{"compound": "CrPbF₆", "space_group": "R-3m, #166", "system": "in the PbRhF₆ lattice", "method": "DFT-HSE06", "maximum site-projected spin moment [μ_B]": 2.026}